DFT results

Pb2Fe2OS2F2 (I4/mmm), at 6 GPa
functional: LDA
calculated Eg: 0.00 eV

ScZrRuFe (F-43m), (110) surface, 6.7 Å film
functional: r2SCAN
calculated Eg: 0.00 eV